Calculations on ZnSiPSb in Cc with HSE06 yield a cell volume of 366.2 Å³ and a number of formula units Z of 4.

Calculations on CrAu4 in I4/m with PBE yield a unit-cell volume (Z = 2) of 173.9 Å³ and a volume per atom of 17.39 Å³.

With r2SCAN+D4, we obtain for Cu1 O1 S1 Y1 in Cmme a unit cell volume (Z = 4) of 256.0 Å³.

Calculations on Li5 Na3 Te4 in P-43m with PET-OMat-S (machine-learned potential) yield a unit cell volume of 323.5 Å³ and a number of formula units Z of 1.

With PBEsol, we obtain for Al2S3 (aluminum sulfide) in Imm2 a unit cell volume of 213.1 Å³ and a number of formula units Z of 2.

With r2SCAN, we obtain for CeAl4 in I4/mmm a volume of the unit cell (Z = 2) of 205.7 Å³ and a volume per atom of 20.57 Å³.

Calculations on MnSn2 in I4/mcm with MACE-MPA-0 (a learned potential that was trained on PBE), at its own relaxed structure and not DFT's yield a unit cell volume (Z = 4) of 242.5 Å³.

Calculations on As2 K1 Rh2 in I4/mmm with r2SCAN+rVV10 yield a volume of the unit cell of 209.4 Å³ and a number of atoms in the cell of 10.